{"formula": "B3 MgSe", "xc": "DFT (PBEsol)", "unit cell volume (8 atoms) [Å³]": 209.2}
{"formula": "Li2CdGeS4", "sg": "Pmn21", "xc": "RPBE", "unit cell volume (16 atoms) [Å³]": 365.4, "volume per atom [Å³]": 22.84}
{"formula": "HfSnN2", "sg": "R3m", "xc": "HSE06 hybrid DFT", "unit cell volume (hexagonal axes) [Å³]": 194.6, "number of atoms in the cell": 12, "volume per atom [Å³]": 16.22}
{"formula": "Mn4FeRu3Ni4Ga4", "sg": "P-43m", "xc": "r2SCAN meta-GGA", "unit cell volume [Å³]": 199.8, "number of atoms in the cell": 16, "volume per atom [Å³]": 12.49}
{"formula": "La3Cu3Bi4", "sg": "I-43d", "xc": "HSE06 hybrid DFT", "unit cell volume [Å³]": 1022, "number of formula units Z": 4}
{"formula": "In2Ga6Se5S3", "sg": "P3m1", "xc": "SevenNet-0+D3(BJ) (machine-learned potential)", "unit cell volume [Å³]": 397.4, "number of atoms in the cell": 16}
{"formula": "La3Zn2Ga", "sg": "P4/mmm", "xc": "HSE06 hybrid DFT", "unit cell volume (6 atoms) [Å³]": 162.1}
{"formula": "Ba4CoFeN4", "sg": "Cm", "xc": "r2SCAN meta-GGA", "unit cell volume [Å³]": 415.2, "number of formula units Z": 2}
{"formula": "CsK2InCl6", "sg": "R-3", "xc": "HSE06 hybrid DFT", "unit cell volume (hexagonal axes, Z = 3) [Å³]": 1057, "volume per atom [Å³]": 35.23}
{"formula": "RhGeO4", "sg": "Cmmm", "xc": "DFT-LDA", "unit cell volume (12 atoms) [Å³]": 117.5}
{"formula": "Ag2Ni2AsO6", "sg": "C2/m", "xc": "r2SCAN+U", "unit cell volume (22 atoms) [Å³]": 265.8}
{"formula": "TmCoSn", "sg": "Pnma", "xc": "r2SCAN meta-GGA", "unit cell volume [Å³]": 242.2, "number of formula units Z": 4}